Formula	Space group	Case	experiment	Functional	Remark	Result
AgAu$_4$La	F$\bar{4}$3m, no. 216	-	-	PET-OMat-S (machine-learned potential)	-	volume 20.8 Å³ per atom
Ga$_2$Mg$_2$Y	I4/mmm, no. 139	-	-	r²SCAN	-	field gradient Vzz (Y) 2.98 ×10²¹ V/m²; field gradient's asymmetry (Y) 0.00; field gradient Vzz (Mg) -0.69 ×10²¹ V/m²; field gradient's asymmetry (Mg) 0.00; quadrupole coupling size (Mg) 3.30 MHz; highest NQR line (Mg) 0.990 MHz
F$_{12}$Mg$_3$SnTl$_4$	Im$\bar{3}$m, no. 229	-	-	r2SCAN shifted to the HSE06 gap	-	onset of direct absorption at 10 per μm 4.44 eV; direct absorption at 589 nm 0.00 per μm; efficiency of an ideal solar cell 0.5 μm thick by direct absorption 0.0 %
Zn$_{0.25}$Mg$_{0.75}$Se$_{0.75}$Te$_{0.25}$/CdS$_{0.625}$Se$_{0.3125}$Te$_{0.0625}$ heterostructure, pseudomorphic on GaSb(001)	-	-	-	HSE06 + spin-orbit coupling	-	electron barrier from the first layer into the second -1.028 eV; hole barrier from the first layer into the second 0.018 eV; calculated first layer's gap 2.520 eV; calculated second layer's gap 1.509 eV
F$_5$O$_7$V$_4$	P1, no. 1	-	-	r2SCAN+U	-	electron density of states mass 6.8 m_e; effective density of conduction states at 300 K 4.5e+20 per cm³; distance to the next conduction band of its spin 0.05 eV; hole density of states mass 25 m_e; effective density of valence states at 300 K 3.1e+21 per cm³; distance to the next valence band of its spin 1.46 eV
BiTeI	P21/m	-	-	r2SCAN+rVV10	-	nearest neighbours (Bi–Te) 3.03 Å; nearest neighbours (Bi–I) 3.28 Å
Bi$_2$SiTi$_6$	P$\bar{6}$2m, no. 189	-	-	r²SCAN	-	mean Bader basin volume (Ti) 13.2 Å³; mean Bader basin volume (Si) 24.0 Å³; mean Bader basin volume (Bi) 32.3 Å³
Ba$_6$Ga$_3$O	P2$_1$, no. 4	-	-	r²SCAN	-	elastic constant (C44) 6.9 GPa; elastic constant (C55) 9.8 GPa; elastic constant (C66) 6.7 GPa; elastic constant (C15) -4.1 GPa; elastic constant (C25) -0.7 GPa; elastic constant (C35) 2.5 GPa
CuErPb	P6$_3$mc, no. 186	free holes	-	HSE	-	Seebeck coefficient at 600 K (doping 1e+18 per cm³) -19 μV/K; Seebeck coefficient at 600 K (doping 1e+19 per cm³) -19 μV/K; Seebeck coefficient at 600 K (doping 1e+20 per cm³) -19 μV/K; Seebeck coefficient at 600 K (doping 1e+21 per cm³) 1 μV/K
Cu$_4$Ge$_2$Y	P4$_2$/mnm, no. 136	-	-	r²SCAN	-	colour CIELAB (L*) 77; colour CIELAB (a*) -1; colour CIELAB (b*) 4; colour CIELAB (C*) 4
Bi$_2$Hf$_6$Ni	P$\bar{6}$2m, no. 189	-	-	HISS	-	volume 21.2 Å³ per atom
Mg4RhSn2	Cmmm	-	-	r²SCAN	-	states at the Fermi level per eV per atom of its element (Rh 4d) 0.34; states at the Fermi level per eV per atom of its element (Sn 5s) 0.031; states at the Fermi level per eV per atom of its element (Sn 5p) 0.44
CoCuS$_4$Zr	Imma, no. 74	-	-	r2SCAN + spin-orbit coupling	The undoped crystal's own electrons and holes change the coefficient by 10 μV/K or more up to 10¹⁸ per cm³ at 300 K, up to 10²⁰ at 600 K and up to 10²⁰ at 900 K, and the second set's often at heavier doping and lower temperature too. Those values, of which some even have their sign reversed, hang on the gap, and on giving electrons and holes the same relaxation time. r2SCAN usually makes a gap too narrow	undoped Seebeck coefficient (a, 300 K) 91 μV/K; undoped Seebeck coefficient (a, 600 K) 34 μV/K; undoped Seebeck coefficient (a, 900 K) 10 μV/K; undoped Seebeck coefficient (b, 300 K) -154 μV/K; undoped Seebeck coefficient (b, 600 K) -83 μV/K; undoped Seebeck coefficient (b, 900 K) -73 μV/K
Au$_2$Sc$_3$Y	Pmc2$_1$, no. 26	-	-	r²SCAN	-	electrons per atom (filled shells, Y 4d) 2.2; band centre from the Fermi level (filled shells, Y 4d) -1.79 eV; electrons per atom (filled shells, Sc 3d) 1.9; band centre from the Fermi level (filled shells, Sc 3d) -1.54 eV; electrons per atom (filled shells, Au 5d) 9.5; band centre from the Fermi level (filled shells, Au 5d) -5.28 eV
Ir$_2$MgZn$_6$	R$\bar{3}$m, no. 166	-	-	r²SCAN	-	states at the Fermi level 0.26 per eV per atom
cubic InN	-	-0.8% equibiaxial strain in (001)	unstrained InN (zincblende, F-43m): band gap = 0.61 eV (direct)	vdW-DF2	-	calculated band gap 0.00 eV
Mg(BF4)F	C2/c	-	-	r²SCAN	-	density 2.66 g/cm³; energy above competing phases 16 meV/atom; cohesive energy 5.15 eV/atom
alpha2-GaTi$_3$	-	-	-	r²SCAN	-	reflectance (450 nm) 54 %; reflectance (550 nm) 57 %; reflectance (633 nm) 54 %; reflectance (650 nm) 53 %
tetragonal CdZnTe$_2$(100) [zincblende (110)]/monoclinic TaON(11$\bar{1}$) interface	-	-	-	r2SCAN+rVV10	-	work of separation 0.428 J/m²; shortest distance across 2.38 Å; interface dipole -0.00952 eV
Al$_{13}$Fe$_3$	R3c, no. 161	(02$\bar{2}$1) face, terminated by FeAl$_2$ over Al and Fe	-	r²SCAN	-	work function 4.26 eV
NbSe$_8$Ta$_2$W	Pmm2, no. 25	+4.5% biaxial strain parallel to (010), zero out-of-plane strain	-	LDA	-	density of states within about 0.4 eV of the Fermi level 0.637 states/eV per atom
C$_4$Y$_3$	P4/mnc, no. 128	(101) face, terminated by YC over C (out of YC), C and YC and, on the other side, terminated by Y (out of YC) over C	-	r²SCAN	-	mean surface energy 1.42 J/m²; mean tensile surface stress averaged over directions 0.6 N/m
AgCuGe$_2$La	I$\bar{4}$m2, no. 119	neutral La monovacancy (V$_{La}$), 25 atoms/cell	-	HSE	-	density of states within about 0.4 eV of the Fermi level 0.271 states/eV per atom
FOY	Pnma, no. 62	-	-	r²SCAN	-	field gradient Vzz (Y) 7.95 ×10²¹ V/m²; field gradient's asymmetry (Y) 0.81; field gradient Vzz (O) 0.63 ×10²¹ V/m²; field gradient's asymmetry (O) 0.96; quadrupole coupling size (O) 0.390 MHz; highest NQR line (O) 0.104 MHz
Hf2Au6In	C2/m	-	-	r²SCAN	-	absorption of a small sphere in water (400 to 700 nm) 14 μm²/μm³; absorption of a small sphere in water (700 to 1350 nm) 4.6 μm²/μm³
O$_{12}$Pb$_4$Ti$_3$Zr	I4mm, no. 107	-	-	r²SCAN	-	vibrational free energy (50 K) 55 meV/atom; vibrational free energy (100 K) 52 meV/atom; vibrational free energy (200 K) 39 meV/atom; vibrational free energy (298 K) 16 meV/atom; vibrational free energy (600 K) -89 meV/atom; vibrational free energy (1000 K) -286 meV/atom
O$_6$Pb$_2$SbTm	R$\bar{3}$, no. 148	-	-	r²SCAN	-	electronic permittivity 5.28; refractive index 2.30; birefringence 0.003; reflectance below the gap 0.155; electronic polarisability 19.8 Å³ per formula unit
Cs2LiAgBr2Cl2	Pmm2	-	-	MACE-MPA-0 (machine-learned potential)	doubtful: the cell and its end members may not have kept one structure	energy of mixing from Cs2LiAgBr4 and Cs2LiAgCl4 in the P4mm structure 9.428 meV/atom
C14H26MnO20S2	P-1	-	-	r2SCAN+U+rVV10	-	electrons per atom (filled shells, Mn 3d) 5.2; band centre from the valence band top (filled shells, Mn 3d) -1.68 eV; electrons per atom (filled shells, H 1s) 0.4; band centre from the valence band top (filled shells, H 1s) -7.36 eV; electrons per atom (filled shells, C 2p) 2.6; band centre from the valence band top (filled shells, C 2p) -5.40 eV
Al$_3$Ni$_2$Ti$_3$	P$\bar{6}$2m, no. 189	-	-	r²SCAN	-	interband ε2 (3 eV) 12; interband ε2 (5 eV) 9.3
BaAgAuF6	C2	[001], [010] shear strain component = +6.75%	-	r²SCAN	-	calculated smallest direct gap 0.868 eV
Mg4ZnIn5	P-1	-	-	r²SCAN	-	plasma frequency 7.52 eV; rms Fermi velocity 11.7 ×10⁵ m/s; resistivity times mean free path 10.7 ×10⁻¹⁶ Ω m²; lowest plasma frequency 7.08 eV; highest plasma frequency 7.79 eV; resistivity times mean free path along best axis 10.2 ×10⁻¹⁶ Ω m²